Computed values

Fe8Mo3Hf (space group P3m1) by DFT-r2SCAN → ħω_p 2.34 eV, Fermi velocity v_F (rms) 2.16 ×10⁵ m/s, product of electrical resistivity ρ and carrier mean free path λ 21.1 ×10⁻¹⁶ Ω m², ω_p,min 2.33 eV, plasma frequency along the direction where it is highest 2.38 eV, electrical resistivity times electron mean free path (ρ·λ) for transport along the best axis 20.0 ×10⁻¹⁶ Ω m²
Y3Pt2Ga4 (space group C2/m) by DFT-r2SCAN → C44 56.8 GPa, C55 55.4 GPa, C66 52.2 GPa, C15 -16.4 GPa, C25 -14.4 GPa, C35 -14.7 GPa
hexagonal BeO(11-20) on a hexagonal WC(10-10) substrate by r2SCAN+rVV10 (remark: this method missed its lab check) → film electronic permittivity (out-of-plane) 2.95
Rb2MnSe2 (space group Ibam), neutral Rb vacancy, 30-atom cell by r2SCAN+rVV10 (remark: not the ground state) → total spin magnetic moment of the cell 29 μ_B, largest local spin magnetic moment μ_spin 4.415 μ_B
ordered In0.5Ga0.5As0.75Sb0.25 (space group Cmm2) by DFT-HSE06 → V/N 27.1 Å^3/atom
BePd2 (space group I4/mmm) by PET-OMat-S (machine-learned potential) → V/N 12.6 Å^3/atom
Tl3BO3 (space group P63/m), at 300 K by DFT-r2SCAN → κ_L,a 0.73 W/(m·K), lattice contribution to the b-axis thermal conductivity 0.73 W/(m·K)
B1 CoC by DFT-HSE06 → electronic DOS in a window of about ±0.4 eV centered on the Fermi energy 0.494 states/eV per atom
Au7Pt (space group Fm-3m) by DFT-r2SCAN → C11 190 GPa, C12 156 GPa, C44 36.9 GPa
InNb4Ti(001) surface (space group Cmmm), outermost layer TiNb2, subsurface Nb2In and, on the other side, outermost layer Nb2In, subsurface TiNb2 by DFT-r2SCAN → mean surface energy γ 2.18 J m-2, mean direction-averaged surface stress (tensile positive) 1.7 N/m
chalcopyrite AgAlS2 (space group I-42d) by PBEsol+D3 → formation energy from the elements -0.88 eV atom⁻¹
BiKS2 (space group R-3m), H_i defect, growth conditions giving the lowest defect formation energy by r2SCAN+rVV10 with HSE06 band edges → ΔE_f(q = +1) with the Fermi energy at the VBM -0.14 eV, ΔE_f(q = -1) with the Fermi energy at the VBM 3.64 eV
InS (space group P-6m2) by r2SCAN + spin-orbit coupling → relaxation-time-normalized electrical conductivity of the undoped crystal parallel to the a axis at 900 K 0.0016 ×10¹⁸ per Ω m s, undoped electrical conductivity over relaxation time along the c axis at 900 K 0.0032 ×10¹⁸ per Ω m s
BaLaPt2Zn2 (space group P-3m1) by DFT-r2SCAN → V/N 24.3 Å^3/atom
SrAg2Zn2 (space group I4/mmm) by DFT-r2SCAN → ħω_p 6.07 eV, Fermi velocity v_F (rms) 8.20 ×10⁵ m/s, product of electrical resistivity ρ and carrier mean free path λ 12.0 ×10⁻¹⁶ Ω m², ω_p,min 4.85 eV, plasma frequency along the direction where it is highest 6.60 eV, electrical resistivity times electron mean free path (ρ·λ) for transport along the best axis 10.4 ×10⁻¹⁶ Ω m²
ordered In1.5Ga1.5Sn4 (space group Immm) by DFT-r2SCAN → 400–700 nm absorption cross section per volume of a sphere in water in the small-particle limit 5.7 μm²/μm³, 700–1350 nm absorption cross section per volume of a sphere in water in the small-particle limit 1.4 μm²/μm³